Compound & Symmetry & Case & Functional & Remark & Result \\
\hline
TbCuPb & P6$_3$mc, #186 & p-type conduction & r²SCAN with spin–orbit coupling & The undoped crystal's own electrons and holes change the coefficient by 10 μV/K or more up to 10²⁰ per cm³ at 300 K, up to 10²⁰ at 600 K and up to 10²¹ at 900 K, and the second set's often at heavier doping and lower temperature too. Those values, of which some even have their sign reversed, hang on the overlap, and on giving electrons and holes the same relaxation time. r2SCAN can close a real gap. In the DFT code and without spin-orbit coupling, HSE06 gives these bands no gap & (PF/τ)_max (300 K) 0.18 ×10¹⁰ W/(m K² s); (PF/τ)_max (600 K) 0.93 ×10¹⁰ W/(m K² s); (PF/τ)_max (900 K) 1.4 ×10¹⁰ W/(m K² s) \\
Li$_4$Ba$_3$Sb$_4$ & Immm, #71 & conduction electrons & r²SCAN with spin–orbit coupling & The undoped crystal's own electrons and holes change the coefficient by 10 μV/K or more up to 10²⁰ per cm³ at 300 K, up to 10²⁰ at 600 K and up to 10²⁰ at 900 K, and the second set's often at heavier doping and lower temperature too. Those values, of which some even have their sign reversed, hang on the overlap, and on giving electrons and holes the same relaxation time. r2SCAN can close a real gap. HSE06 gives these bands a gap of 0.02 eV & (PF/τ)_max (300 K) 3.1 ×10¹⁰ W/(m K² s); (PF/τ)_max (600 K) 7.2 ×10¹⁰ W/(m K² s); (PF/τ)_max (900 K) 11 ×10¹⁰ W/(m K² s) \\
1T-titanium disulphide & - & p-type conduction & HSE06 with spin–orbit coupling & - & (PF/τ)_max (300 K) 12 ×10¹⁰ W/(m K² s); (PF/τ)_max (600 K) 38 ×10¹⁰ W/(m K² s); (PF/τ)_max (900 K) 67 ×10¹⁰ W/(m K² s) \\
Ag$_2$BeSiS$_4$ & I-4, #82 & conduction electrons & r²SCAN with spin–orbit coupling & - & peak thermoelectric power factor per relaxation time at room temperature for a thermopower magnitude of 100 μV/K or more 2.1 ×10¹⁰ W/(m K² s); peak thermoelectric power factor per relaxation time at 600 K for a thermopower magnitude of 100 μV/K or more 11 ×10¹⁰ W/(m K² s) \\
baddeleyite-type tantalum oxide nitride & - & p-type conduction & HSE06 with spin–orbit coupling & - & (PF/τ)_max (300 K) 31 ×10¹⁰ W/(m K² s); (PF/τ)_max (600 K) 65 ×10¹⁰ W/(m K² s); (PF/τ)_max (900 K) 82 ×10¹⁰ W/(m K² s) \\
scandium oxide chloride & Pmmn, #59 & conduction electrons & r²SCAN with spin–orbit coupling & - & (PF/τ)_max (300 K) 15 ×10¹⁰ W/(m K² s); (PF/τ)_max (600 K) 36 ×10¹⁰ W/(m K² s); (PF/τ)_max (900 K) 47 ×10¹⁰ W/(m K² s) \\
ScAlWO6 & P-31c & holes & r²SCAN with spin–orbit coupling & - & (PF/τ)_max (300 K) 23 ×10¹⁰ W/(m K² s); (PF/τ)_max (600 K) 40 ×10¹⁰ W/(m K² s); (PF/τ)_max (900 K) 43 ×10¹⁰ W/(m K² s) \\
LaOS & Cmce & electrons & HSE06 with spin–orbit coupling & - & (PF/τ)_max (300 K) 59 ×10¹⁰ W/(m K² s); (PF/τ)_max (600 K) 110 ×10¹⁰ W/(m K² s); (PF/τ)_max (900 K) 130 ×10¹⁰ W/(m K² s) \\
Mg$_2$Ga$_2$Se$_2$S$_3$ & P-3m1, #164 & conduction electrons & HSE06 with spin–orbit coupling & - & (PF/τ)_max (300 K) 7.0 ×10¹⁰ W/(m K² s); (PF/τ)_max (600 K) 22 ×10¹⁰ W/(m K² s); (PF/τ)_max (900 K) 42 ×10¹⁰ W/(m K² s) \\
ZnCo$_2$Se$_4$ & Fd-3m, #227 & p-type conduction & HSE06 with spin–orbit coupling & - & (PF/τ)_max (300 K) 7.0 ×10¹⁰ W/(m K² s); (PF/τ)_max (600 K) 18 ×10¹⁰ W/(m K² s); (PF/τ)_max (900 K) 31 ×10¹⁰ W/(m K² s) \\
CuPtGaO$_4$ & Imma, #74 & p-type conduction & r²SCAN with spin–orbit coupling & The undoped crystal's own electrons and holes change the coefficient by 10 μV/K or more up to 10¹⁹ per cm³ at 600 K and up to 10²⁰ at 900 K, and the second set's often at heavier doping and lower temperature too. Those values, of which some even have their sign reversed, hang on the gap, and on giving electrons and holes the same relaxation time. r2SCAN usually makes a gap too narrow. HSE06 gives these bands a gap of 1.43 eV; The holes are so heavy that they may hop rather than move in bands, which the calculation assumes & (PF/τ)_max (300 K) 13 ×10¹⁰ W/(m K² s); (PF/τ)_max (600 K) 21 ×10¹⁰ W/(m K² s); (PF/τ)_max (900 K) 19 ×10¹⁰ W/(m K² s) \\
Sc$_4$C$_3$ & I-43d, #220 & conduction electrons & r²SCAN with spin–orbit coupling & The undoped crystal's own electrons and holes change the coefficient by 10 μV/K or more up to 10¹⁸ per cm³ at 600 K and up to 10¹⁹ at 900 K, and the second set's often at heavier doping and lower temperature too. Those values, of which some even have their sign reversed, hang on the gap, and on giving electrons and holes the same relaxation time. r2SCAN usually makes a gap too narrow. HSE06 gives these bands a gap of 1.01 eV & (PF/τ)_max (300 K) 9.2 ×10¹⁰ W/(m K² s); (PF/τ)_max (600 K) 34 ×10¹⁰ W/(m K² s); (PF/τ)_max (900 K) 56 ×10¹⁰ W/(m K² s) \\
Ag2SeF6 & C2/m & electrons & HSE06 with spin–orbit coupling & - & peak thermoelectric power factor per relaxation time at room temperature for a thermopower magnitude of 100 μV/K or more 15 ×10¹⁰ W/(m K² s) \\
AgPSe$_3$F$_6$ & C2/m, #12 & p-type conduction & HSE06 with spin–orbit coupling & - & (PF/τ)_max (300 K) 5.6 ×10¹⁰ W/(m K² s); (PF/τ)_max (600 K) 13 ×10¹⁰ W/(m K² s); (PF/τ)_max (900 K) 19 ×10¹⁰ W/(m K² s) \\
PtTi$_3$S$_8$ & R-3m, #166 & conduction electrons & r²SCAN with spin–orbit coupling & The undoped crystal's own electrons and holes change the coefficient by 10 μV/K or more up to 10¹⁸ per cm³ at 300 K, up to 10¹⁹ at 600 K and up to 10²⁰ at 900 K, and the second set's often at heavier doping and lower temperature too. Those values, of which some even have their sign reversed, hang on the gap, and on giving electrons and holes the same relaxation time. r2SCAN usually makes a gap too narrow. HSE06 gives these bands a gap of 0.74 eV & peak thermoelectric power factor per relaxation time at room temperature for a thermopower magnitude of 100 μV/K or more 17 ×10¹⁰ W/(m K² s) \\
Ge$_2$SeS & R3m, #160 & conduction electrons & r²SCAN with spin–orbit coupling & The undoped crystal's own electrons and holes change the coefficient by 10 μV/K or more up to 10¹⁹ per cm³ at 600 K and up to 10¹⁹ at 900 K, and the second set's often at heavier doping and lower temperature too. Those values hang on the gap, and on giving electrons and holes the same relaxation time. r2SCAN usually makes a gap too narrow. HSE06 gives these bands a gap of 0.64 eV & (PF/τ)_max (300 K) 16 ×10¹⁰ W/(m K² s); (PF/τ)_max (600 K) 42 ×10¹⁰ W/(m K² s); (PF/τ)_max (900 K) 71 ×10¹⁰ W/(m K² s) \\
BaMgO2 & P4/nmm & holes & r²SCAN with spin–orbit coupling & - & (PF/τ)_max (300 K) 59 ×10¹⁰ W/(m K² s); (PF/τ)_max (600 K) 97 ×10¹⁰ W/(m K² s); (PF/τ)_max (900 K) 120 ×10¹⁰ W/(m K² s) \\
Ba$_2$SrTe$_3$ & P-3m1, #164 & conduction electrons & HSE06 with spin–orbit coupling & - & (PF/τ)_max (300 K) 10 ×10¹⁰ W/(m K² s); (PF/τ)_max (600 K) 28 ×10¹⁰ W/(m K² s); (PF/τ)_max (900 K) 48 ×10¹⁰ W/(m K² s) \\
anatase hafnium(IV) oxide & - & p-type conduction & HSE06 with spin–orbit coupling & - & (PF/τ)_max (300 K) 35 ×10¹⁰ W/(m K² s); (PF/τ)_max (600 K) 68 ×10¹⁰ W/(m K² s); (PF/τ)_max (900 K) 77 ×10¹⁰ W/(m K² s) \\
Pd(AsF$_6$)$_2$ & P-1, #2 & conduction electrons & HSE06 with spin–orbit coupling & The electrons are so heavy that they may hop rather than move in bands, which the calculation assumes & (PF/τ)_max (300 K) 12 ×10¹⁰ W/(m K² s); (PF/τ)_max (600 K) 15 ×10¹⁰ W/(m K² s); (PF/τ)_max (900 K) 15 ×10¹⁰ W/(m K² s) \\
Al$_2$SiS & I-42d, #122 & p-type conduction & HSE06 with spin–orbit coupling & - & (PF/τ)_max (300 K) 32 ×10¹⁰ W/(m K² s); (PF/τ)_max (600 K) 71 ×10¹⁰ W/(m K² s); (PF/τ)_max (900 K) 93 ×10¹⁰ W/(m K² s) \\
KAu(SO4)2 & C2/c & electrons & r²SCAN with spin–orbit coupling & The electrons are so heavy that they may hop rather than move in bands, which the calculation assumes & (PF/τ)_max (300 K) 12 ×10¹⁰ W/(m K² s); (PF/τ)_max (600 K) 14 ×10¹⁰ W/(m K² s); (PF/τ)_max (900 K) 14 ×10¹⁰ W/(m K² s) \\
lutetium disilicate & P2$_1$/c, #14 & p-type conduction & r²SCAN with spin–orbit coupling & - & (PF/τ)_max (300 K) 10 ×10¹⁰ W/(m K² s); (PF/τ)_max (600 K) 15 ×10¹⁰ W/(m K² s); (PF/τ)_max (900 K) 15 ×10¹⁰ W/(m K² s) \\
BaSeO3 & P21/m & holes & r²SCAN with spin–orbit coupling & - & (PF/τ)_max (300 K) 10 ×10¹⁰ W/(m K² s); (PF/τ)_max (600 K) 21 ×10¹⁰ W/(m K² s); (PF/τ)_max (900 K) 27 ×10¹⁰ W/(m K² s) \\